According to r²SCAN, CaNiPdSi2 (I-4m2) has an energy above the convex hull of 30 meV atom⁻¹, a cohesive energy E_c of 4.74 eV/atom, a density of states at the Fermi level of 0.53 per eV per atom, a γ_band of 6.30 mJ/(mol K²) and a mass density of 5.33 g cm⁻³. According to r²SCAN, ZrNbN (P4/nmm) has an energy above the convex hull of 42 meV atom⁻¹, a cohesive energy E_c of 6.90 eV/atom, a density of states at the Fermi level of 0.46 per eV per atom, a γ_band of 3.24 mJ/(mol K²) and a mass density of 7.58 g cm⁻³. According to r²SCAN, Sr2Ni3RhSb4 (P-4m2) has an energy above the convex hull of 15 meV atom⁻¹, a cohesive energy E_c of 3.93 eV/atom, a density of states at the Fermi level of 0.63 per eV per atom, a γ_band of 14.8 mJ/(mol K²), a mass density of 7.44 g cm⁻³ and a DFT+SOC formation energy of -0.612 eV/atom. At the r²SCAN level, Ag4Mg4Sr3 (Immm) shows an energy above the convex hull of 13 meV atom⁻¹, a cohesive energy E_c of 2.38 eV/atom, a density of states at the Fermi level of 0.50 per eV per atom, a γ_band of 13.1 mJ/(mol K²) and a mass density of 4.52 g cm⁻³. According to r²SCAN, CuPdSrSbAs (P4/nmm) has an energy above the convex hull of 45 meV atom⁻¹, a cohesive energy E_c of 3.73 eV/atom, a density of states at the Fermi level of 0.28 per eV per atom, a γ_band of 3.30 mJ/(mol K²), a mass density of 7.08 g cm⁻³ and a DFT+SOC formation energy of -0.692 eV/atom. At the r²SCAN level, HoPtBi (F-43m) (remark: 4f levels left out) shows an energy above the convex hull of 0.0 meV atom⁻¹, a density of states at the Fermi level of 0.015 per eV per atom, a γ_band of 0.12 mJ/(mol K²), a mass density of 12.75 g cm⁻³ and a DFT+SOC formation energy of -1.131 eV/atom. According to r²SCAN, TcAcPO (P4/nmm) has an energy above the convex hull of 0.0 meV atom⁻¹, a cohesive energy E_c of 6.08 eV/atom, a density of states at the Fermi level of 0.50 per eV per atom, a γ_band of 4.72 mJ/(mol K²), a mass density of 8.10 g cm⁻³ and a DFT+SOC formation energy of -2.077 eV/atom. At the r²SCAN level, Ga2InAg8 (C2/m) shows an energy above the convex hull of 21 meV atom⁻¹, a cohesive energy E_c of 2.83 eV/atom, a density of states at the Fermi level of 0.27 per eV per atom, a γ_band of 7.0 mJ/(mol K²) and a mass density of 9.68 g cm⁻³. According to r²SCAN, Ga2AgNi2 (P4/mbm) has an energy above the convex hull of 89 meV atom⁻¹, a cohesive energy E_c of 3.80 eV/atom, a density of states at the Fermi level of 0.44 per eV per atom, a γ_band of 5.15 mJ/(mol K²) and a mass density of 9.11 g cm⁻³. According to r²SCAN, AuRhMgY (F-43m) has an energy above the convex hull of 78 meV atom⁻¹, a cohesive energy E_c of 4.36 eV/atom, a density of states at the Fermi level of 0.58 per eV per atom, a γ_band of 5.44 mJ/(mol K²), a mass density of 9.01 g cm⁻³ and a DFT+SOC formation energy of -0.697 eV/atom. At the r²SCAN level, Ni2TiSc2 (Immm) shows an energy above the convex hull of 88 meV atom⁻¹, a cohesive energy E_c of 4.72 eV/atom, a density of states at the Fermi level of 0.94 per eV per atom, a γ_band of 11.05 mJ/(mol K²) and a mass density of 5.06 g cm⁻³. At the r²SCAN level, Au2Pt8Ni (C2/m) shows an energy above the convex hull of 40 meV atom⁻¹, a cohesive energy E_c of 5.18 eV/atom, a density of states at the Fermi level of 0.94 per eV per atom, a γ_band of 24.3 mJ/(mol K²), a mass density of 19.75 g cm⁻³ and a DFT+SOC formation energy of 0.005 eV/atom. At the r2SCAN+rVV10 level, TiAsSe4 (C2/m) shows an energy above the convex hull of 73 meV atom⁻¹, a cohesive energy E_c of 3.77 eV/atom, a density of states at the Fermi level of 0.46 per eV per atom, a γ_band of 6.54 mJ/(mol K²) and a mass density of 5.30 g cm⁻³. According to r²SCAN, LaLiSi (P-62m) has an energy above the convex hull of 0.0 meV atom⁻¹, a cohesive energy E_c of 4.01 eV/atom, a density of states at the Fermi level of 0.03 per eV per atom, a γ_band of 0.18 mJ/(mol K²) and a mass density of 4.08 g cm⁻³. According to r²SCAN, IrNbTi2 (Fm-3m) has an energy above the convex hull of 49 meV atom⁻¹, a cohesive energy E_c of 6.28 eV/atom, a density of states at the Fermi level of 1.07 per eV per atom, a γ_band of 10.12 mJ/(mol K²), a mass density of 10.13 g cm⁻³ and a DFT+SOC formation energy of -0.556 eV/atom. At the r²SCAN level, InPt2Ca2 (Immm) shows an energy above the convex hull of 21 meV atom⁻¹, a cohesive energy E_c of 4.55 eV/atom, a density of states at the Fermi level of 0.43 per eV per atom, a γ_band of 5.05 mJ/(mol K²), a mass density of 8.62 g cm⁻³ and a DFT+SOC formation energy of -0.938 eV/atom. According to r²SCAN, BaAu5 (R32) has an energy above the convex hull of 200 meV atom⁻¹, a cohesive energy E_c of 3.48 eV/atom, a density of states at the Fermi level of 0.27 per eV per atom, a γ_band of 3.90 mJ/(mol K²), a mass density of 13.34 g cm⁻³ and a DFT+SOC formation energy of -0.265 eV/atom. At the r²SCAN level, Zn3AgCu2 (P4/mmm) shows an energy above the convex hull of 22 meV atom⁻¹, a cohesive energy E_c of 2.59 eV/atom, a density of states at the Fermi level of 0.25 per eV per atom, a γ_band of 3.60 mJ/(mol K²) and a mass density of 8.86 g cm⁻³. According to r²SCAN, Pd2SrBaAs4 (Amm2) has an energy above the convex hull of 8 meV atom⁻¹, a cohesive energy E_c of 3.84 eV/atom, a density of states at the Fermi level of 0.30 per eV per atom, a γ_band of 5.60 mJ/(mol K²) and a mass density of 6.69 g cm⁻³. At the r²SCAN level, Zn2Cu5Mg (Immm) shows an energy above the convex hull of 90 meV atom⁻¹, a cohesive energy E_c of 3.04 eV/atom, a density of states at the Fermi level of 0.29 per eV per atom, a γ_band of 5.52 mJ/(mol K²) and a mass density of 7.56 g cm⁻³. At the r²SCAN level, Ga3Rh2RuMg3 (P-62m) shows an energy above the convex hull of 72 meV atom⁻¹, a cohesive energy E_c of 3.87 eV/atom, a density of states at the Fermi level of 0.37 per eV per atom, a γ_band of 7.74 mJ/(mol K²) and a mass density of 7.02 g cm⁻³. According to r²SCAN, Ta2ZrHfSi2 (I4mm) has an energy above the convex hull of 30 meV atom⁻¹, a cohesive energy E_c of 6.95 eV/atom, a density of states at the Fermi level of 0.40 per eV per atom, a γ_band of 5.64 mJ/(mol K²), a mass density of 10.62 g cm⁻³ and a DFT+SOC formation energy of -0.734 eV/atom. According to r²SCAN, Pd15TaMg4 (P4/mmm) has an energy above the convex hull of 16 meV atom⁻¹, a cohesive energy E_c of 4.30 eV/atom, a density of states at the Fermi level of 0.73 per eV per atom, a γ_band of 34.6 mJ/(mol K²), a mass density of 10.24 g cm⁻³ and a DFT+SOC formation energy of -0.487 eV/atom. At the r²SCAN level, Zn5Pd6Co (Immm) shows an energy above the convex hull of 30 meV atom⁻¹, a cohesive energy E_c of 3.55 eV/atom, a density of states at the Fermi level of 0.25 per eV per atom, a γ_band of 7.1 mJ/(mol K²) and a mass density of 10.22 g cm⁻³. At the r²SCAN level, AlNi6Mn (P4/mmm) shows an energy above the convex hull of 8 meV atom⁻¹, a cohesive energy E_c of 4.65 eV/atom, a density of states at the Fermi level of 0.49 per eV per atom, a γ_band of 9.20 mJ/(mol K²) and a mass density of 8.14 g cm⁻³. At the r²SCAN level, Zn2PdLa6 (P-62m) shows an energy above the convex hull of 52 meV atom⁻¹, a cohesive energy E_c of 3.71 eV/atom, a density of states at the Fermi level of 0.95 per eV per atom, a γ_band of 20.07 mJ/(mol K²) and a mass density of 6.75 g cm⁻³. According to r²SCAN, Au2YSi (Pnma) has an energy above the convex hull of 0.0 meV atom⁻¹, a cohesive energy E_c of 4.66 eV/atom, a density of states at the Fermi level of 0.30 per eV per atom, a γ_band of 2.84 mJ/(mol K²), a mass density of 11.15 g cm⁻³ and a DFT+SOC formation energy of -0.783 eV/atom. According to r²SCAN, TiCrAl6 (P4/mmm) has an energy above the convex hull of 39 meV atom⁻¹, a cohesive energy E_c of 4.00 eV/atom, a density of states at the Fermi level of 0.30 per eV per atom, a γ_band of 5.60 mJ/(mol K²) and a mass density of 3.57 g cm⁻³. According to r²SCAN, Fe2Ni (Cmcm) has an energy above the convex hull of 61 meV atom⁻¹, a cohesive energy E_c of 4.68 eV/atom, a density of states at the Fermi level of 0.73 per eV per atom, a γ_band of 5.16 mJ/(mol K²) and a mass density of 8.14 g cm⁻³. At the r²SCAN level, YCoSn2 (P-1) shows an energy above the convex hull of 93 meV atom⁻¹, a cohesive energy E_c of 4.23 eV/atom, a density of states at the Fermi level of 0.30 per eV per atom, a γ_band of 2.80 mJ/(mol K²), a mass density of 7.24 g cm⁻³ and a DFT+SOC formation energy of -0.387 eV/atom. At the r2SCAN+rVV10 level, GaCoBa (P4/nmm) shows an energy above the convex hull of 197 meV atom⁻¹, a cohesive energy E_c of 3.55 eV/atom, a density of states at the Fermi level of 0.58 per eV per atom, a γ_band of 4.08 mJ/(mol K²) and a mass density of 5.14 g cm⁻³. According to r²SCAN, AlLa6Ge2 (Immm) has an energy above the convex hull of 59 meV atom⁻¹, a cohesive energy E_c of 4.44 eV/atom, a density of states at the Fermi level of 0.62 per eV per atom, a γ_band of 13.23 mJ/(mol K²) and a mass density of 5.94 g cm⁻³.